compound  space group  case  functional  remark  result
orthorhombic ordered Si0.5Ge0.5  #44  -2.4% biaxial strain in the (001) plane, other dimensions held  Tersoff (force field)  -  lowest zone-centre optic mode frequency (negative when imaginary) 186.2 1/cm
orthorhombic WRh2  #63  -  HSE06 hybrid DFT  -  theoretical bandgap 0.00 eV
tetragonal SrAu4In4  #137  -  r2SCAN meta-GGA  -  reflectivity at 450 nm 67 %; reflectivity at 550 nm 68 %; reflectivity at 633 nm 69 %; reflectivity at 650 nm 70 %
orthorhombic Sr2SiO4(210) slab  #62  -  r2SCAN meta-GGA  -  surface energy 0.91 J m-2
orthorhombic Ag2CuCl2F  #36  -  r2SCAN+rVV10  -  energy spacing of the two uppermost valence bands 0.10 eV
rhombohedral CoPtSi4  #166  -  r2SCAN meta-GGA  -  volume 14.1 Å^3/atom
RbTlMoO4  P21/m  -  r2SCAN meta-GGA  -  Rb 4p PDOS per atom integrated over occupied states 6.0; centroid of the occupied Rb 4p PDOS (E_VBM = 0) -9.18 eV; Tl 6s PDOS per atom integrated over occupied states 1.8; centroid of the occupied Tl 6s PDOS (E_VBM = 0) -3.07 eV; Tl 6p PDOS per atom integrated over occupied states 0.6; centroid of the occupied Tl 6p PDOS (E_VBM = 0) -2.78 eV
yavapaiite-type BaHf(PO4)2  -  -  GW (G0W0 from r2SCAN)  -  theoretical bandgap 8.22 eV
tetragonal Ti3O4  #139  -  HSE06 hybrid DFT  -  theoretical bandgap 0.00 eV
orthorhombic Ag5Se  #65  -  r2SCAN meta-GGA  -  lightness in the CIE L*a*b* color space 78; a* 1; CIE b* 5; C* value in CIELAB color space 5
tetragonal V2Sn  #139  -  r2SCAN meta-GGA  without LO-TO splitting  maximum zone-center phonon frequency (no LO-TO splitting) 265 1/cm
tetragonal La2RhPdB2N2  #115  -  HSE06 hybrid DFT  -  elastic constant C33 301.3 GPa; elastic constant C44 72.19 GPa; νH 0.295; aggregate compressional wave velocity VP 5.820 km s⁻¹; S-wave velocity of the polycrystalline material 3.138 km s⁻¹; Debye temperature derived from elastic moduli 432.1 K
rhombohedral Mn2FeCr3O8  #166  -  r2SCAN+U  -  u_rms,∥c(Mn, 298 K) 0.074 angstrom; rms thermal displacement of Mn atoms normal to the c axis at 298 K 0.072 angstrom; u_rms,∥c(Fe, 298 K) 0.060 angstrom; rms thermal displacement of Fe atoms normal to the c axis at 298 K 0.071 angstrom; u_rms,∥c(Cr, 298 K) 0.061 angstrom; rms thermal displacement of Cr atoms normal to the c axis at 298 K 0.059 angstrom
orthorhombic NbWNi6(100) slab  #25  no spin  r2SCAN meta-GGA  -  surface energy 2.52 J m-2
orthorhombic AgBF4(210) slab  #62  top layer F, then F, F and AgBF, from the bulk band edges  HSE06 hybrid DFT  -  surface electron affinity χ 3.75 eV
ZnInGaTe2Se2  C2  electrons  HSE06 + spin-orbit coupling  -  (PF/τ)_max (900 K, abs(S) ≥ 100 μV/K) 19 ×10¹⁰ W/(m K² s)
Cs2NpBr5Cl  I4mm  -  r2SCAN+rVV10  -  E_form -2.01 eV atom⁻¹
tetragonal Au2InBi  #123  -2.25% uniaxial strain along [100], other dimensions held  r2SCAN meta-GGA  doubtful  E(ε) − E(0) 3.978 meV per atom
monoclinic Nb3C2  #12  -  r2SCAN meta-GGA  -  volume 13.1 Å^3/atom
orthorhombic Na2CdGeSe2Te2  #42  -  OFR2  doubtful: the gap is so narrow that the bands may be inverted  conduction-band effective mass 0.18 m_0
monoclinic ZnAs2  -  zinc-site vacancy, site 4e at 0.08 0.25 0.39  HSE06 hybrid DFT  further charges may be stable  (-2/-1) defect level above the top of the valence band 0.76 eV; (-2/-1) defect level below the bottom of the conduction band 0.16 eV
monoclinic LaGeS3  #14  -  r2SCAN meta-GGA  -  ωLO,max 428 1/cm
triclinic Na2MoO3(O2)  #1  no spin  r2SCAN+rVV10  -  theoretical bandgap 2.83 eV
BaSiO3  P212121  -  r2SCAN meta-GGA  -  frequency of the most intense IR-active phonon 991 1/cm; integrated molar absorption coefficient of the strongest IR band 676 km/mol; sum of IR intensities 3131 km/mol; ωLO,max 1080 1/cm